DFT results

Crystal & Symmetry & Case & Theory & Remark & Result & experimental value \\
\hline
Am₄Cu₃Ni & Pm, No. 6 & - & r2SCAN meta-GGA & - & calculated electronic band gap 0.0 eV & - \\
ordered Ta₀.₁₈₇₅Nb₀.₈₁₂₅ & Amm2, No. 38 & - & r2SCAN meta-GGA & - & real permittivity ε′ at 633 nm -1.8; Im(ε) at 633 nm 15 & - \\
La2Pt9Zn & Cmmm & - & r2SCAN meta-GGA & - & absorptive part of the interband relative permittivity at 3 eV 15; absorptive part of the interband relative permittivity at 5 eV 7.2 & - \\
ordered Hg₀.₂₅Zn₀.₇₅Te & Pmn2₁, No. 31 & (010) surface plane, HgZnTe-terminated, with Te beneath, from the bulk band edges & HSE06 hybrid DFT & - & conduction band minimum below the vacuum level 3.9 eV & - \\
KPuTiO6 & P-31c & - & r2SCAN shifted to the HSE06 gap & - & long-wavelength index of refraction 2.13; high-frequency dielectric constant 4.52; optical constant n at 589 nm 2.24; zero-frequency electronic birefringence Δn(0) 0.320; birefringence at 589 nm 0.394; Abbe no. 11 & - \\
GeSnY & P6₃/mmc, No. 194 & - & HSE06 hybrid DFT & - & volume 25 Å3/atom & - \\
AgCaSn₃ & Cm, No. 8 & - & r2SCAN meta-GGA & - & calcium electric field gradient (Vzz) 1.29 ×10²¹ V/m²; Ca quadrupolar asymmetry parameter ηQ 0.28; Ca quadrupolar coupling constant CQ (absolute value) 1.27 MHz; highest-frequency Ca NQR line 0.270 MHz; silver electric field gradient (Vzz) -4.88 ×10²¹ V/m²; Ag quadrupolar asymmetry parameter ηQ 0.81 & - \\
Au₂Si₂Sm & I4/mmm, No. 139 & - & r2SCAN meta-GGA & - & bulk modulus 126 GPa & - \\
C₁₂H₁₉CuN₅O₂S & P1̄, No. 2 & - & r2SCAN+rVV10 & - & hole effective mass at 3° from the normal to the ac plane 35 mₑ & - \\
Np₂PuRb₃Te₆ & P3̄1m, No. 162 & - & r2SCAN+rVV10 & - & energy separation to the next valence band of the same spin 0.07 eV & - \\
AuBiCs₂ & Cmcm, No. 63 & neutral bismuth monovacancy, periodic cell with 32 atoms & TPSSh & doubtful & total spin magnetic moment of the cell 1 μ_B & - \\
cubic perovskite O₃SrV & - & - & r2SCAN+DMFT at 600 K with no U on the anions & - & DMFT optical conductivity integrated up to 0.5 eV, normalized to the band-structure value 76 %; DMFT luminous transmittance of a 10 nm thick metallic film 91 %; flat-surface solar absorptivity calculated by DMFT 63 %; DMFT-calculated linear absorption coefficient for 5000 nm light 35.8 per μm; R(5000 nm) from DMFT 95 %; calculated paramagnetic-state gap in the dynamical mean-field theory calculation of optical properties 0.0 eV & - \\
Ge₆Rh₇Sc₄ & Im3̄m, No. 229 & - & r2SCAN meta-GGA & - & real permittivity ε′ at 633 nm 5.8; Im(ε) at 633 nm 28 & - \\
Pd₂Pt₄Sn & P1, No. 1 & - & r2SCAN meta-GGA & - & resistivity × MFP, worst axis 21.7 ×10⁻¹⁶ Ω m² & - \\
CuInTiZr & P4mm, No. 99 & - & r2SCAN meta-GGA & - & volume 18 Å3/atom & - \\
Cu₃LaS₃ & R3̄, No. 148 & - & r2SCAN meta-GGA & - & phonon cut-off frequency ν_max 328 cm⁻¹; average phonon frequency 167 cm⁻¹; Debye temperature from the mean phonon frequency 320 K; largest phonon band gap 48 cm⁻¹; ZPVE 31.1 meV/atom; specific heat capacity at constant volume cV (T = 298 K) 0.384 J g⁻¹ K⁻¹ & - \\
Si & - & indium-bismuth pair (In_Si–Bi_Si) & r2SCAN meta-GGA & - & Eb (energy released on pairing) for (Bi_Si–In_Si) (q = 0) from Bi_Si (q = +1) + In_Si (q = -1) 0.60 eV & - \\
GeSe₂ & Fdd2, No. 43 & - & r2SCAN and r2SCAN+rVV10 & - & high-frequency dielectric constant 6.11; vibrational part of the static dielectric constant 2.16; optical index n 2.47; refractive index anisotropy (Δn) 0.193; sub-gap reflectivity R 0.180; optical polarizability 13.2 Å³ per formula unit & GeSe2 (phase not stated): refractive index = 2.65 (at 589 nm, least principal value) \\
Ga₂MgSe₂Te₂ & P1, No. 1 & - & DFT (PBEsol) & - & lowest zone-centre optic mode frequency (negative when imaginary) 61.98 cm⁻¹; direction-averaged optical dielectric constant 8.130; orientationally averaged refractive index in the long-wavelength limit 2.851 & - \\
GeO₅Sr₃ & P4̄3m, No. 215 & - & r2SCAN meta-GGA & - & r2SCAN gap without SOC 2.88 eV & - \\
Br₈KTl₂U & P2/m, No. 10 & - & r2SCAN+rVV10 & - & electron effective mass 48.00 mₑ & - \\
BiCY₃ & P4/mbm, No. 127 & - & r2SCAN meta-GGA & - & mean Bader charge on yttrium atoms 1.51 e; mean Bader charge on carbon atoms -2.42 e; mean Bader charge on bismuth atoms -2.10 e & - \\
Ga₂OTi₆ & Fm3̄m, No. 225 & - & SG4 & - & calculated electronic band gap 0.0 eV & - \\
CsCuS₃Sc & Cmcm, No. 63 & - & HSE06 hybrid DFT & - & calculated electronic band gap 0.3 eV & - \\
AuClTe₂ & Cmcm, No. 63 & holes in the valence band & HSE06+SOC & - & thermopower S with 1e+19 carriers/cm³ at 600 K 11 uV/K; thermopower S with 1e+20 carriers/cm³ at 600 K 31 uV/K & - \\
Al₄CuRh₂ & P4/mmm, No. 123 & - & r2SCAN meta-GGA & - & width of the energy range where the principal components of Re ε differ in sign 0.00 eV; absorptive part ε2 of the interband dielectric function averaged from 800 to 2500 nm 27 & - \\
single-layer PdSe₂/NbN(100) & - & - & r2SCAN+rVV10 & the sheet didn't stay whole & out-of-plane spacing between the 2D layer and the electrode 2.62 angstrom; work function Φ of the contact 3.20 eV; change in E_vac after adding the 2D layer 1.69 eV & - \\
Sr3CaMg2 & P4/mmm & - & r2SCAN meta-GGA & - & absorptive part of the interband relative permittivity at 0.5 eV 51; absorptive part of the interband relative permittivity at 0.75 eV 40; absorptive part of the interband relative permittivity at 1 eV 17; absorptive part of the interband relative permittivity at 1.25 eV 12; absorptive part of the interband relative permittivity at 1.5 eV 7.4; absorptive part of the interband relative permittivity at 2 eV 5.1 & - \\
O₇Sr₂Ta₂ & Cmcm, No. 63 & - & r2SCAN meta-GGA & - & 44 component of the elastic stiffness tensor in Voigt notation 43.8 GPa; 55 component of the elastic stiffness tensor in Voigt notation 106 GPa; 66 component of the elastic stiffness tensor in Voigt notation 71.1 GPa & - \\
Cd₂PbSe₄Zn & Pm, No. 6 & - & HSE06 hybrid DFT & - & lowest zone-centre optic mode frequency (negative when imaginary) 22.36 cm⁻¹ & - \\
Fe₂Rh & P3̄m1, No. 164 & - & r2SCAN+SOC & - & MAE per unit volume -0.15 MJ/m³; magnetocrystalline anisotropy (MCA) -0.018 meV per magnetic atom; spin-only saturation magnetization μ₀M_s 2.11 T & - \\
Ti4Ni2C & Fd-3m & - & r2SCAN meta-GGA & - & volume 13 Å3/atom & - \\